Calculated properties

Within DFT (r2SCAN), BaSr3Be4F16 (P-4) is found to have a volume of the conventional unit cell (24 atoms) of 304.6 Å³ and a volume per atom of 12.69 Å³.
body-centered cubic rubidium was studied in optB88-vdW, where its unit cell volume (2 atoms) equals 142.7 Å³ and its volume per atom equals 71.35 Å³.
Within PET-OMat-S+D3(BJ) (machine-learned potential), Cs2K2Mg4SbAs3 (I4mm) is found to have a cell volume of 713.8 Å³ and a number of formula units Z of 2.
Within EAM (force field), Au3Cu5 (Cmmm) is found to have a unit cell volume of 222.0 Å³ and a number of atoms in the cell of 16.
Within PET-MAD-S 1.6 (machine-learned potential), Ta10W (C2/m) is found to have a unit-cell volume (Z = 2) of 393.5 Å³.
Within rSCAN, SrPdAs (P63/mmc) is found to have a cell volume V (6 atoms) of 142.7 Å³.
Within PET-OMat-S (machine-learned potential), PdP2 (palladium diphosphide) (Pa-3) is found to have a conventional cell volume (Z = 4) of 191.0 Å³ and a volume per atom of 15.92 Å³.
CaNb4Pd2 (Cmmm) was studied in DFT (r2SCAN), where its cell volume V equals 2568 Å³ and its number of formula units Z equals 20.
Pt2Al (Pmma) was studied in DFT (r2SCAN), where its cell volume equals 350.6 Å³, its number of atoms in the cell equals 24 and its volume per atom equals 14.61 Å³.
Within DFT (r2SCAN), VNi3 (Pmmn) is found to have a unit cell volume of 87.09 Å³ and a number of formula units Z of 2.
ZnGa12Al7 (R-3) was studied in DFT (r2SCAN), where its volume of the unit cell (hexagonal axes, 60 atoms) equals 1066 Å³.
Within DFT (PBEsol), GaNbO4 (gallium niobate) (F-43m) is found to have a unit cell volume of 599.9 Å³ and a number of formula units Z of 4.
Na2Zn2Ti2O7 (P1) was studied in r2SCAN+U, where its cell volume equals 160.9 Å³ and its number of formula units Z equals 1.
HfPdAgGa (F-43m) was studied in hybrid DFT (HSE06), where its volume of the conventional unit cell equals 271.0 Å³ and its number of formula units Z equals 4.
Rb4KNaAu2O2 (P4/mmm) was studied in DFT (PBEsol), where its volume of the conventional unit cell equals 295.8 Å³ and its number of formula units Z equals 1.
Cd2Hg3SeTe4 (Imm2) was studied in DFT (PBEsol), where its cell volume (20 atoms) equals 665.7 Å³.